1. K<sub>2</sub>SnHfSe<sub>4</sub> [Imma, No. 74]: PBEsol (remark: doubtful: the gap is so narrow that the bands may be inverted) directionally averaged hole effective mass (harmonic mean) 0.246 m_0
2. C<sub>8</sub>H<sub>6</sub>S<sub>2</sub> [P2<sub>1</sub>/c, No. 14], uniaxial strain ε = -1.5% along [001]: r2SCAN+D3(BJ) (remark: doubtful) directionally averaged hole effective mass (harmonic mean) 4.307 m_0
3. CdBi<sub>2</sub>S<sub>4</sub> [R-3m, No. 166]: LDA (VWN) directionally averaged hole effective mass (harmonic mean) 1.592 m_0
4. CaGaAlSe<sub>2</sub>S<sub>2</sub> [P2<sub>1</sub>, No. 4]: r2SCAN+rVV10 directionally averaged hole effective mass (harmonic mean) 1.253 m_0, mixing energy relative to CaGaAlS<sub>4</sub> and CaGaAlSe<sub>4</sub> in the Cmcm structure 5.924 meV atom⁻¹
5. In4Ga2AlP7 [R3m]: WC directionally averaged hole effective mass (harmonic mean) 0.178 m_0
6. Ga<sub>3</sub>AlSe<sub>2</sub>S<sub>2</sub> [P3m1, No. 156]: PBEsol+D3(BJ) directionally averaged hole effective mass (harmonic mean) 0.471 m_0
7. Ba<sub>2</sub>Hf<sub>3</sub>O<sub>8</sub> [C2/m, No. 12]: r²SCAN (remark: doubtful) directionally averaged hole effective mass (harmonic mean) 2.799 m_0
8. LiCd<sub>2</sub>GaTe<sub>4</sub> [I-42m, No. 121]: PBEsol+D3(BJ) directionally averaged hole effective mass (harmonic mean) 0.269 m_0
9. Mg<sub>2</sub>Cd<sub>3</sub>S<sub>2</sub>Te<sub>3</sub> [R3m, No. 160], using the Mg<sub>2</sub>Zn<sub>3</sub>S<sub>2</sub>Te<sub>3</sub> cell parameters: PBEsol directionally averaged hole effective mass (harmonic mean) 0.292 m_0
10. Hf<sub>2</sub>SnSSe<sub>5</sub> [P3m1, No. 156]: r2SCAN+D3(BJ) directionally averaged hole effective mass (harmonic mean) 0.305 m_0
11. SbICl<sub>6</sub> [P-42<sub>1</sub>m, No. 113]: HSE06+D3 (remark: doubtful) directionally averaged hole effective mass (harmonic mean) 5.838 m_0
12. SnPb<sub>3</sub>Se<sub>3</sub>Te [R3m, No. 160]: r2SCAN+SOC (remark: doubtful) directionally averaged hole effective mass (harmonic mean) 0.416 m_0